Y2Rh4GaB3C2 in Amm2 / PET-MAD-S 1.6 (machine-learned potential) / E_form -0.55 eV/atom
Y4AlN3 in P63/mmc / r²SCAN / shear elastic modulus 82.6 GPa / modulus of elasticity in tension 202 GPa / Poisson's ratio 0.22 / density 5.05 g/cm3 / bulk modulus 120 GPa / elastic anisotropy index Aᵁ 0.01
Sc4SiCSb in Cmcm / r²SCAN / L* 72 / CIELAB red-green coordinate a* -1 / CIELAB b* 3 / C*ab 3
ZnP3 in Pmmn / r²SCAN / elastic modulus c11 228 GPa / elastic modulus c12 16.2 GPa / elastic modulus c13 46.4 GPa / elastic modulus c22 178 GPa / elastic modulus c23 48.3 GPa / elastic modulus c33 104 GPa
ZrAu2 in P6/mmm / r²SCAN / reflectance at 450 nm 56 % / reflectance at 550 nm 62 % / reflectance at 633 nm 57 % / reflectance at 650 nm 57 %
HfNbZn6 in P4/mmm / r²SCAN / cell volume per atom 15.4 Å³ per atom
Y6Ag5Al in Cmmm / r²SCAN / Y–Ag nearest-neighbor distance 3.07 Å / Y–Al nearest-neighbor distance 3.15 Å
LiSr2Ge3 in Fddd / r2SCAN+rVV10 / calculated bandgap 0.00 eV
Ni2AuZn in I4/mmm, -1.5% biaxial strain in the (001) plane / r2SCAN-L / mean magnitude of the group velocity on the Fermi surface 3.092 10⁵ m/s / ΔE vs. the undeformed cell 1.284 meV/atom / mean in-plane stress σ∥ (positive = tensile) -1.534 GPa
Hg3FeO2F6 in R-3m / r2SCAN+U+rVV10 / E_form -1.56 eV/atom
ZnHg3S4 in Amm2 / LDA / cell volume per atom 22.9 Å³ per atom
La3RuPb in P63/mmc / r²SCAN / energy relative to competing phases -18 meV/atom / N(EF) 0.55 per eV per atom
film of Bi (01-15) [R-3m] on MgGeO3 (110) [C2/c] / r2SCAN+rVV10 / minimum atom–atom distance between film and substrate 2.91 Å / interfacial dipole -0.426 eV
WMo15 in Cmmm / r²SCAN / elastic modulus c11 502 GPa / elastic modulus c12 163 GPa / elastic modulus c13 163 GPa / elastic modulus c22 444 GPa / elastic modulus c23 222 GPa / elastic modulus c33 440 GPa
Cs3La3HfS8 in R-3m / r2SCAN+rVV10 / E_form -2.11 eV/atom
Ba3Zr2TiO9 in P-3m1 / r2SCAN shifted to the HSE06 gap / long-wavelength refractive index 2.11 / electronic part of the relative permittivity (εel) 4.46 / n(589 nm) 2.17 / birefringence in the long-wavelength limit 0.000 / double refraction for 589 nm light 0.001 / Abbe number (νd) 28